Calculated properties

r2SCAN meta-GGA predicts that Zr2CrNiIr2Al2 (P-4m2) has an unsigned quadrupole coupling constant (QCC) of Cr of 1.89 MHz, a highest zero-field quadrupole resonance frequency of the Cr nuclei of 0.943 MHz, an electric field gradient (EFG) V_zz at nickel nuclei of -6.34 ×10²¹ V/m², a (V_xx − V_yy)/V_zz at the Ni site of 0.00, an unsigned quadrupole coupling constant (QCC) of Ni of 24.8 MHz and a highest zero-field quadrupole resonance frequency of the Ni nuclei of 12.4 MHz.